Computed values

crystal & space group & case & method & remark & result \\
\hline
triclinic Ag₂SbTe₅ & P1̄ & - & r2SCAN+rVV10 & - & single-crystal elastic constant C44 14.7 GPa; single-crystal elastic constant C55 4.4 GPa; single-crystal elastic constant C66 4.5 GPa; single-crystal elastic constant C14 0.0 GPa; single-crystal elastic constant C15 0.1 GPa; single-crystal elastic constant C16 -0.1 GPa \\
triclinic CsIn₂PuBr₆ & P1 & - & r2SCAN+U & - & Pu 5f orbital occupancy per atom 5.2; centre of gravity of the occupied Pu 5f states with respect to the top of the valence band -0.93 eV; Br 4p orbital occupancy per atom 5.4; centre of gravity of the occupied Br 4p states with respect to the top of the valence band -2.34 eV \\
trigonal AcRuCoO₆ & P3̄1c & - & DFT (PBEsol) & - & cell volume per atom 12.9 A^3/atom \\
cubic Ta₆Ni₁₆Si₇ & Fm3̄m & - & r2SCAN meta-GGA & - & Re(ε) at 633 nm 6.3; imaginary permittivity ε″ at 633 nm 29 \\
β-Si₃N₄ & P6₃/m & pair made of a substitutional P impurity at the Si site and a substitutional Ge impurity at the Si site & HSE06 hybrid DFT & Ge_Si–P_Si(-5) has rearranged away from the named sites; some electrons of Ge_Si–P_Si(-5) may be the host's own; Ge_Si–P_Si(-5) may not be converged; some electrons of P_Si(-3) may be the host's own & Eb (energy cost of separating the pair) for Ge_Si²⁻ + P_Si³⁻ → (Ge_Si-P_Si)⁵⁻ -1.57 eV \\
rhombohedral In₅Bi & R32 & neutral interstitial O, 24-atom cell, In-rich & SevenNet-l3i5 (machine-learned potential) & doubtful: the cells may differ in a second way, such as a distortion that only some of them made, so their differences needn't come from the stated change & formation energy E_f -2.06 eV \\
LuMg(111) contact to Ba₅Nb₄O₁₅(0001) & - & - & r2SCAN+rVV10 with HSE06 band edges & this method failed a lab check: a barrier's change between two metals on one substrate & barrier height ΦBn 0.55 eV; barrier height ΦBp 3.55 eV \\
hexagonal VWSe₂Te₂ & P6̄m2 & - & r2SCAN+rVV10 & - & lowest zone-center optical phonon frequency (negative if imaginary) 21.44 cm-1 \\